Task: estimate the r²SCAN result for GaSiY [P3m1].
Answer: shear modulus 48.6 GPa, Young's modulus 121 GPa, Poisson ratio 0.24, density 5.24 g/cm³, hydrostatic bulk modulus 64.2 GPa and universal anisotropy index 1.9